Crystal & Symmetry & Method & Result \\
\hline
RhTiAs & #216 & DFT (PBEsol) & hole mass (harmonic mean over directions) 0.590 m_e; shear modulus (Hill average) 59.92 GPa; Young's modulus (Hill average) 161.2 GPa; elastic constant C11 229.2 GPa; elastic constant C12 145.1 GPa \\
ZnPd8Mg2 & #123 & r2SCAN meta-GGA & permittivity at 633 nm (ε1) -5.0; permittivity at 633 nm (ε2) 18 \\